DFT results

Calculations on MgZr4Zn (space group P4/mmm) with r²SCAN yield a principal EFG component V$_{zz}$ at the Mg site of -0.94 ×10²¹ V/m², a magnesium electric field gradient (EFG) asymmetry parameter of 0.00, a modulus of the magnesium nuclear quadrupole coupling e²Qq/h of 4.52 MHz, a highest Mg NQR frequency of 1.36 MHz, a principal EFG component V$_{zz}$ at the Zn site of -0.99 ×10²¹ V/m² and a zinc electric field gradient (EFG) asymmetry parameter of 0.00. With r2SCAN+rVV10, we obtain for monoclinic K$_{2}$Cu$_{2}$HgCl$_{6}$ (space group #12) a mean Bader basin volume V$_{Bader}$ of K of 22.5 Å^3, a mean Bader basin volume V$_{Bader}$ of Cu of 15.3 Å^3, a mean Bader basin volume V$_{Bader}$ of Hg of 20.5 Å^3 and a mean Bader basin volume V$_{Bader}$ of Cl of 30.9 Å^3. With r2SCAN with HSE06 band edges, we obtain for an O atom occupying a N lattice site (ON) in orthorhombic Ba$_{2}$Si$_{5}$N$_{8}$ (space group #31) (site 2a at 0 0.8 0.84, in the growth that favours it most) a defect formation energy at the valence band maximum (q = +1) of -1.76 eV and a defect formation energy at the valence band maximum (q = 0) of 2.18 eV. Calculations on Ni6Pt2Ge (space group C2/m) with r2SCAN + SOC yield a magnetocrystalline anisotropy constant of 2.61 MJ/m³, a magnetic anisotropy ΔE of 0.29 meV per magnetic atom, a magnetic anisotropy field H$_{K}$ of 16 T, a magnetic hardness parameter κ of 4.35, a theoretical maximum energy product of 34 kJ/m³ and a spin magnetization of 0.42 T.